crystal, symmetry, theory, result
AuAlSe2, P-4m2, r2SCAN+rVV10, volume of the conventional unit cell 95.80 Å³; number of atoms in the cell 4
AgGe2P3, Cmc2_1, HSE06+D3, volume of the unit cell 485.3 Å³; number of atoms in the cell 24
LaPdGa2Al4, P4/mmm, PBEsol+SOC, conventional cell volume (8 atoms) 148.6 Å³
Y3Sc2InN6, P3m1, PBEsol, cell volume (Z = 1) 155.3 Å³
Al3GaSi2O10, Cm, PBEsol, unit cell volume 303.7 Å³; number of formula units Z 2
Mg2ZnHgSe4, Cm, PBEsol, cell volume V (16 atoms) 413.2 Å³
HfNi4Zn2Ge, P4/mmm, r2SCAN, volume of the unit cell (Z = 1) 102.1 Å³
YNiTe, P4/nmm, PBE, cell volume V (Z = 2) 124.0 Å³; volume per atom 20.66 Å³